Simulation summary

[r²SCAN with HSE06 band edges] CsMgH3 (R-3m, rhombohedral), Cu in an interstitial position: ZPL energy for electron capture by the +3 charge state = 3.13 eV, structural relaxation energy after a defect of charge +3 captures an electron = 1.63 eV, average phonon energy for electron capture in charge state +3 = 75 meV, classical energy barrier to non-radiative electron capture by the defect in charge state +3 = 0.35 eV, PL band maximum ħω_max for radiative capture of a CBM electron in charge state +3 = 1.50 eV, full width at half maximum of the emission band at 300 K for electron capture at charge +3 = 0.87 eV